First-principles data

In2Al3N5 (#166) by DFT (PBE) => unit-cell volume (hexagonal axes, 30 atoms) 307.6 Å³
Ca3Zn5S7Se (#156) by PET-MAD-S 1.6 (machine-learned potential) => unit-cell volume (16 atoms) 381.5 Å³, volume per atom 23.85 Å³